Calculated properties

* cristobalite silica (space group P4_12_12, no. 92): r²SCAN strongest infrared line 1085 cm-1, strongest infrared line's intensity 1205 km/mol, total infrared intensity 2444 km/mol, highest polar longitudinal frequency 1246 cm-1
* Mg2CdZnS4 (space group I-42m): r²SCAN strongest infrared line 346 cm-1, strongest infrared line's intensity 798 km/mol, total infrared intensity 2630 km/mol, highest polar longitudinal frequency 404 cm-1
* Bi2W2O9 (space group Pbcn, no. 60): r²SCAN strongest infrared line 713 cm-1, strongest infrared line's intensity 3179 km/mol, total infrared intensity 21133 km/mol, highest polar longitudinal frequency 1011 cm-1
* MnTiS3 (space group R-3, no. 148): r²SCAN and HSE06 strongest infrared line 244 cm-1, strongest infrared line's intensity 2550 km/mol, total infrared intensity 6629 km/mol, highest polar longitudinal frequency 403 cm-1
* LaIn(AsO4)2 (space group I-4, no. 82): r²SCAN strongest infrared line 754 cm-1, strongest infrared line's intensity 2708 km/mol, total infrared intensity 8719 km/mol, highest polar longitudinal frequency 868 cm-1
* Rb2P2S6 (space group Immm, no. 71): r²SCAN+rVV10 and r²SCAN strongest infrared line 538 cm-1, strongest infrared line's intensity 1110 km/mol, total infrared intensity 2696 km/mol, highest polar longitudinal frequency 693 cm-1
* Ba2VSe4 (space group P21/m): r²SCAN+U+rVV10 and HSE06 strongest infrared line 309 cm-1, strongest infrared line's intensity 441 km/mol, total infrared intensity 1450 km/mol, highest polar longitudinal frequency 379 cm-1
* Bi2FeF8 (space group C2/m, no. 12): r²SCAN+U and HSE06 strongest infrared line 143 cm-1, strongest infrared line's intensity 790 km/mol, total infrared intensity 4211 km/mol, highest polar longitudinal frequency 583 cm-1
* Li8N2Te (space group I4_1md, no. 109): r²SCAN strongest infrared line 452 cm-1, strongest infrared line's intensity 2189 km/mol, total infrared intensity 6319 km/mol, highest polar longitudinal frequency 638 cm-1
* TbSF (space group P4/nmm, no. 129): r²SCAN strongest infrared line 202 cm-1, strongest infrared line's intensity 592 km/mol, total infrared intensity 1243 km/mol, highest polar longitudinal frequency 425 cm-1
* LiIO3 (space group Pna21): r²SCAN strongest infrared line 769 cm-1, strongest infrared line's intensity 431 km/mol, total infrared intensity 2332 km/mol, highest polar longitudinal frequency 860 cm-1
* ZnInGaTe4 (space group I-4, no. 82): r²SCAN+rVV10 and r²SCAN strongest infrared line 195 cm-1, strongest infrared line's intensity 261 km/mol, total infrared intensity 1010 km/mol, highest polar longitudinal frequency 222 cm-1
* IrSiSe (space group P21/c): r²SCAN strongest infrared line 363 cm-1, strongest infrared line's intensity 446 km/mol, total infrared intensity 1401 km/mol, highest polar longitudinal frequency 477 cm-1
* Ba3SrCa2Te6 (space group C2/m, no. 12): r²SCAN+rVV10 and r²SCAN strongest infrared line 137 cm-1, strongest infrared line's intensity 490 km/mol, total infrared intensity 2256 km/mol, highest polar longitudinal frequency 194 cm-1
* YVO3 (space group C2/c, no. 15): r²SCAN+U and HSE06 strongest infrared line 405 cm-1, strongest infrared line's intensity 609 km/mol, total infrared intensity 5007 km/mol, highest polar longitudinal frequency 738 cm-1
* NiTi2O5 (space group Cmcm, no. 63): r²SCAN+U and HSE06 strongest infrared line 375 cm-1, strongest infrared line's intensity 3107 km/mol, total infrared intensity 11186 km/mol, highest polar longitudinal frequency 889 cm-1
* Sr3BiN (space group P63/mmc): r²SCAN+rVV10 and r²SCAN strongest infrared line 395 cm-1, strongest infrared line's intensity 2329 km/mol, total infrared intensity 4382 km/mol, highest polar longitudinal frequency 451 cm-1
* CuMn2InSe4 (space group I-42m, no. 121): r²SCAN+rVV10 and HSE06 strongest infrared line 202 cm-1, strongest infrared line's intensity 366 km/mol, total infrared intensity 1135 km/mol, highest polar longitudinal frequency 250 cm-1
* LiCrP2O7 (lithium chromium pyrophosphate) (space group P2_1, no. 4): r²SCAN+U and HSE06 strongest infrared line 1104 cm-1, strongest infrared line's intensity 1716 km/mol, total infrared intensity 9369 km/mol, highest polar longitudinal frequency 1262 cm-1
* LaTiTaO6 (space group C2): r²SCAN strongest infrared line 350 cm-1, strongest infrared line's intensity 1339 km/mol, total infrared intensity 11533 km/mol, highest polar longitudinal frequency 794 cm-1
* Ba2FeUO6 (space group Fm-3m, no. 225): r²SCAN+U and HSE06 strongest infrared line 498 cm-1, strongest infrared line's intensity 4587 km/mol, total infrared intensity 11371 km/mol, highest polar longitudinal frequency 669 cm-1
* SrTi(PO4)2 (space group C2/m, no. 12): r²SCAN strongest infrared line 929 cm-1, strongest infrared line's intensity 3233 km/mol, total infrared intensity 14194 km/mol, highest polar longitudinal frequency 1199 cm-1
* Th2N2Te (space group I4/mmm, no. 139): r²SCAN strongest infrared line 362 cm-1, strongest infrared line's intensity 6288 km/mol, total infrared intensity 8548 km/mol, highest polar longitudinal frequency 612 cm-1
* Mg4TeSe3 (space group R3m, no. 160): r²SCAN+rVV10 and r²SCAN strongest infrared line 265 cm-1, strongest infrared line's intensity 837 km/mol, total infrared intensity 2222 km/mol, highest polar longitudinal frequency 339 cm-1
* epsilon-VO(PO4) (space group Cc): r²SCAN strongest infrared line 1003 cm-1, strongest infrared line's intensity 2432 km/mol, total infrared intensity 10595 km/mol, highest polar longitudinal frequency 1202 cm-1
* Zn2SnSiAs4 (space group I-42m): r²SCAN strongest infrared line 357 cm-1, strongest infrared line's intensity 499 km/mol, total infrared intensity 1419 km/mol, highest polar longitudinal frequency 413 cm-1
* Na2Mg2FeH8 (space group Pbam, no. 55): r²SCAN strongest infrared line 1417 cm-1, strongest infrared line's intensity 2125 km/mol, total infrared intensity 11415 km/mol, highest polar longitudinal frequency 1790 cm-1
* jadeite (NaAlSi2O6) (space group C2/c): r²SCAN strongest infrared line 992 cm-1, strongest infrared line's intensity 1213 km/mol, total infrared intensity 7374 km/mol, highest polar longitudinal frequency 1185 cm-1
* CsLaZnTe3 (space group Cmcm, no. 63): r²SCAN+rVV10 and r²SCAN strongest infrared line 112 cm-1, strongest infrared line's intensity 268 km/mol, total infrared intensity 852 km/mol, highest polar longitudinal frequency 194 cm-1
* Ag3F4 (space group I-42d, no. 122): r²SCAN and HSE06 strongest infrared line 238 cm-1, strongest infrared line's intensity 423 km/mol, total infrared intensity 1198 km/mol, highest polar longitudinal frequency 380 cm-1
* baddeleyite-type titanium dioxide: r²SCAN strongest infrared line 425 cm-1, strongest infrared line's intensity 1397 km/mol, total infrared intensity 5059 km/mol, highest polar longitudinal frequency 850 cm-1
* Fe10O11 (space group P-1, no. 2): r²SCAN+U and HSE06 strongest infrared line 305 cm-1, strongest infrared line's intensity 2688 km/mol, total infrared intensity 15515 km/mol, highest polar longitudinal frequency 604 cm-1